When hexagonal V$_{5}$Si$_{3}$ is calculated with r2SCAN with spin–orbit coupling, the net spin magnetization is 0.21 T.
We ran DFT-r2SCAN on SrCuZn2 (R3m) and found that its first-neighbor distance r(Cu–Zn) is 2.49 Å, its first-neighbor distance r(Zn–Zn) is 2.54 Å and its first-neighbor distance r(Sr–Cu) is 3.06 Å.
We ran DFT-HSE06 on a randomly mixed alloy of SrHf$_{0.25}$Zr$_{0.75}$O$_{3}$ (Pnma, #62) and found that its computed E$_{g}$ (with SOC) is 5.51 eV and its computed lowest direct bandgap is 5.53 eV.
We ran r2SCAN shifted to the HSE06 gap on Nb$_{2}$Te$_{3}$O$_{11}$ (P2$_{1}$2$_{1}$2, #18) and found that its real part of the refractive index for E ∥ a at 589 nm is 2.13, its index of refraction along b at a wavelength of 589 nm is 2.22 and its n (E ∥ c, λ = 589 nm) is 2.13.
We ran DFT-HSE06 on Hf$_{4}$N$_{3}$ (C2/m, #12) and found that its volume is 13.2 Å^3/atom.
We ran r2SCAN+rVV10 with HSE06 band edges on Sb on S's site in stibnite Sb2S3 (Pnma) (site 4c at 0.38 0.25 0.56) and found that its (3+/+) CTL above the VBM is 0.66 eV, its (3+/+) CTL below the CBM is 1.16 eV, its (+/-) CTL above the VBM is 1.02 eV and its (+/-) CTL below the CBM is 0.80 eV.
When Cs$_{2}$AgSbSe$_{4}$ (P$\bar{1}$, #2) is calculated with r2SCAN+rVV10, the bulk elastic modulus is 17 GPa.
We ran DFT-r2SCAN on Ni$_{3}$Rh$_{3}$Cu (P6$_{3}$/m, #176) and found that its electron occupation of the 3d subshell per nickel atom is 8.7, its Ni 3d-band center vs. E$_{F}$ (occupied states) is -2.30 eV, its electron occupation of the 4d subshell per rhodium atom is 8.3, its Rh 4d-band center vs. E$_{F}$ (occupied states) is -3.06 eV, its electron occupation of the 3d subshell per copper atom is 9.7 and its Cu 3d-band center vs. E$_{F}$ (occupied states) is -2.99 eV.
When Tm$_{2}$Ni$_{12}$P$_{7}$ (P$\bar{6}$, #174) is calculated with DFT-r2SCAN, the rigidity modulus is 78.2 GPa, the Young's modulus of elasticity is 206 GPa, the negative ratio of transverse to axial strain is 0.32, the density ρ is 8.27 g/cc, the K is 190 GPa and the universal anisotropy is 0.02.
When Fe$_{3}$Pt$_{5}$ (C2/c, #15) is calculated with DFT-r2SCAN, the electron occupation of the 3d subshell per iron atom is 6.5, the Fe 3d-band center vs. E$_{F}$ (occupied states) is -3.65 eV, the electron occupation of the 5d subshell per platinum atom is 9.0 and the Pt 5d-band center vs. E$_{F}$ (occupied states) is -3.67 eV.
We ran r2SCAN shifted to the HSE06 gap on NaLiReCl$_{6}$ (P$\bar{3}$1c, #163) and found that its direct absorption onset at α = 1 μm⁻¹ is 3.17 eV, its computed absorption onset relative to the band gap is 0.13 eV, its direct absorption onset at α = 10 μm⁻¹ is 3.31 eV, its absorption coefficient at 589 nm from direct transitions is 0.00 per μm and its ideal solar cell efficiency for a 0.5 μm thick absorber with direct absorption only is 2.2 %.
We ran SCAN on WReTeSe$_{3}$ (Pmn2$_{1}$, #31) and found that its electronic DOS in a window of about ±0.4 eV centered on the Fermi energy is 0.381 states/eV per atom.
When Bi(HSeO$_{3}$)(SeO$_{3}$) (Cmc2$_{1}$, #36) is calculated with r2SCAN with spin–orbit coupling, the VB spin splitting is 7 meV, the spin-orbit-induced spin splitting in the conduction band is 130 meV and the linear spin-splitting coefficient of the conduction band is 0.48 eV Å.
When SrLaZnSbO$_{6}$ (Pc, #7) is calculated with QSGW, the computed E$_{gap}$ is 5.93 eV.
We ran DFT-r2SCAN on the Na$_{11}$AgBiNb$_{3}$O$_{16}$(0 2 1) surface (Cm, #8) (remark: may be polar) and found that its E$_{surf}$ is 0.51 J/m2.
When SrMnF$_{6}$ (R$\bar{3}$, #148) is calculated with r2SCAN+U and HSE06, the max. polar LO freq. is 710 1/cm.
We ran DFT-r2SCAN on HfZr$_{5}$GaSb$_{2}$ (Amm2, #38) (-2% (001) biaxial strain) and found that its a is 3.849 Å, its b lattice parameter is 12.92 Å, its lattice parameter c is 7.722 Å, its density ρ is 8.197 g/cc, its average nearest-neighbor distance ⟨d$_{NN}$⟩ is 2.835 Å and its minimum first-shell coordination distance d$_{min}$ of Hf is 2.674 Å.
We ran DFT-r2SCAN on VW$_{3}$Mo$_{6}$ (P2$_{1}$/m, #11) and found that its electron occupation of the 3d subshell per vanadium atom is 3.8, its V 3d-band center vs. E$_{F}$ (occupied states) is -1.91 eV, its electron occupation of the 5d subshell per tungsten atom is 4.8, its W 5d-band center vs. E$_{F}$ (occupied states) is -3.03 eV, its electron occupation of the 4d subshell per molybdenum atom is 5.2 and its Mo 4d-band center vs. E$_{F}$ (occupied states) is -2.87 eV.
We ran DFT-r2SCAN on LaPt4Ga2Al (R-3m) and found that its ε$_{2}$^inter(3 eV) is 8.2 and its ε$_{2}$^inter(5 eV) is 7.7.
When Ni3Te2 (C2/m) is calculated with r2SCAN+rVV10, the CIELAB lightness L* is 70, the CIELAB a* (+ red, − green) is 2, the CIELAB b* (+ yellow, − blue) is 4 and the CIELAB chroma C* is 5.
When AlVO4 (C2/m) is calculated with DFT-PBEsol, the volume is 11.0 Å^3/atom.
We ran DFT-r2SCAN on TiFeIn5 (P4/mmm) and found that its Ti 3d partial density of states at the Fermi level per eV per Ti atom is 1.43, its Fe 3d partial density of states at the Fermi level per eV per Fe atom is 0.76, its In 5s partial density of states at the Fermi level per eV per In atom is 0.035 and its In 5p partial density of states at the Fermi level per eV per In atom is 0.18.
When V (Im-3m) (started as R-3m) is calculated with PBEsol+DMFT, the highest long-lived on-site d-electron moment in the paramagnetic (PM) phase is 0.340 μB, the maximum instantaneous local moment of a d shell is 1.932 μB and the quasiparticle mass enhancement is 1.356.
When Hf$_{3}$NbAl$_{2}$C$_{2}$ (P3m1, #156) is calculated with DFT-PBEsol, the electronic DOS in a window of about ±0.2 eV centered on the Fermi energy is 0.334 states/eV per atom, the arithmetic mean of the Voigt and Reuss shear moduli is 113.0 GPa, the isotropic Young's modulus in the Voigt–Reuss–Hill (VRH) scheme is 272.4 GPa, the elastic stiffness coefficient c$_{11}$ is 308.6 GPa, the elastic stiffness coefficient c$_{12}$ is 74.51 GPa and the elastic stiffness coefficient c$_{13}$ is 88.64 GPa.